Computed values

r²SCAN predicts that monoclinic Ag$_2$O$_4$SiZn (space group Pc) (+1% equibiaxial strain in (010)) has a first-shell Ag bond distance (max.) of 2.527 Å.